At the r²SCAN level, Ba3Rh(CN)3 (space group P63/m) shows a 50 K vibrational entropy of 43 J/(mol K), a 100 K vibrational entropy of 108 J/(mol K), a 200 K vibrational entropy of 208 J/(mol K), a 298 K vibrational entropy of 280 J/(mol K), a 600 K vibrational entropy of 426 J/(mol K) and a 1000 K vibrational entropy of 543 J/(mol K).